First-principles data

CaRh3ZnGa [P-6m2] by r2SCAN meta-GGA -> mean atomic volume 16.9 Å^3/atom